Computed values

We ran r2SCAN+rVV10 on BiRu2O5 (P21/c) and found that its maximum local magnetic moment is 0.73 Bohr magnetons, its μ_0M is 0.06 T, its absolute spin polarisation at the Fermi level is 35 % and its energy of the lowest non-ferromagnetic order relative to the ferromagnetic state is 14 meV per magnetic atom.
We ran r2SCAN+U on WO2 (Pmna) and found that its maximum local magnetic moment is 0.77 Bohr magnetons, its μ_0M is 0.00 T and its energy of the lowest non-ferromagnetic order relative to the ferromagnetic state is -18 meV per magnetic atom.
We ran DFT-r2SCAN on TlGdSe₂ (R3̄m) and found that its maximum local magnetic moment is 6.99 Bohr magnetons, its μ_0M is 0.00 T and its energy of the lowest non-ferromagnetic order relative to the ferromagnetic state is -3 meV per magnetic atom.
We ran DFT-r2SCAN on Rh₂FeGa (P2₁) and found that its maximum local magnetic moment is 3.39 Bohr magnetons, its μ_0M is 0.91 T, its absolute spin polarisation at the Fermi level is 29 % and its energy of the lowest non-ferromagnetic order relative to the ferromagnetic state is 23 meV per magnetic atom.
When ThCo₂Ge₂ (I4/mmm) is calculated with DFT-r2SCAN, the maximum local magnetic moment is 0.99 Bohr magnetons, the μ_0M is 0.25 T, the absolute spin polarisation at the Fermi level is 7 % and the energy of the lowest non-ferromagnetic order relative to the ferromagnetic state is 8 meV per magnetic atom.
We ran DFT-r2SCAN on NbFe12Co3Be32 (I-4m2) and found that its maximum local magnetic moment is 2.60 Bohr magnetons, its μ_0M is 0.88 T, its absolute spin polarisation at the Fermi level is 19 % and its energy of the lowest non-ferromagnetic order relative to the ferromagnetic state is 111 meV per magnetic atom.
We ran r2SCAN+U on Na₂PdTiO₄ (I4/mmm) (remark: the magnetic order is undecided) and found that its maximum local magnetic moment is 0.08 Bohr magnetons, its μ_0M is 0.03 T, its absolute spin polarisation at the Fermi level is 63 % and its energy of the lowest non-ferromagnetic order relative to the ferromagnetic state is 2.6 meV per magnetic atom.
When VZnAl₂ (I4/mmm) is calculated with DFT-r2SCAN, the maximum local magnetic moment is 1.00 Bohr magnetons, the μ_0M is 0.19 T, the absolute spin polarisation at the Fermi level is 80 % and the energy of the lowest non-ferromagnetic order relative to the ferromagnetic state is 24 meV per magnetic atom.
We ran DFT-HSE06 on Cu2SBr (I-42d) and found that its maximum local magnetic moment is 0.27 Bohr magnetons and its μ_0M is 0.14 T.
When V₅Ru₂Pt₃ (P4/mmm) is calculated with DFT-r2SCAN (remark: the magnetic order is undecided), the maximum local magnetic moment is 1.10 Bohr magnetons, the μ_0M is 0.03 T and the absolute spin polarisation at the Fermi level is 17 %.
When Nd2ThPt2 (Pnnm) is calculated with DFT-r2SCAN (remark: 4f moments left out), the maximum local magnetic moment is 0.09 Bohr magnetons, the μ_0M is 0.04 T, the absolute spin polarisation at the Fermi level is 26 % and the energy of the lowest non-ferromagnetic order relative to the ferromagnetic state is 13 meV per magnetic atom.
When Cr2Si5O12 (Cmmm) is calculated with r2SCAN+U, the maximum local magnetic moment is 2.92 Bohr magnetons, the μ_0M is 0.00 T and the energy of the lowest non-ferromagnetic order relative to the ferromagnetic state is -167 meV per magnetic atom.
We ran r2SCAN+U on MnRhZrO₅ (Pbam) and found that its maximum local magnetic moment is 3.74 Bohr magnetons, its μ_0M is 0.54 T, its absolute spin polarisation at the Fermi level is 100 % and its energy of the lowest non-ferromagnetic order relative to the ferromagnetic state is 9 meV per magnetic atom.
When Ni₂V₄O₉ (Cc) is calculated with r2SCAN+U+rVV10, the maximum local magnetic moment is 1.64 Bohr magnetons and the energy of the lowest non-ferromagnetic order relative to the ferromagnetic state is -36 meV per magnetic atom.
We ran r2SCAN+rVV10 on NiSi₂S₅ (P2₁) and found that its maximum local magnetic moment is 1.42 Bohr magnetons, its μ_0M is 0.00 T and its energy of the lowest non-ferromagnetic order relative to the ferromagnetic state is -44 meV per magnetic atom.
We ran DFT-r2SCAN on CoMoN₂ (P6₃/mmc) (remark: the magnetic order is undecided) and found that its maximum local magnetic moment is 2.37 Bohr magnetons and its absolute spin polarisation at the Fermi level is 0.00 %.